First-principles data

crystal, space group, theory, result
ThNiAs (thorium nickel arsenide), "I41md, No. 109", DFT (r2SCAN), formation energy per atom -1.13 eV/atom
Ba2MgSnS5 (barium magnesium tin sulfide), "Cmc21, No. 36", r²SCAN+rVV10, E(VB) − E(VB−1) 0.00 eV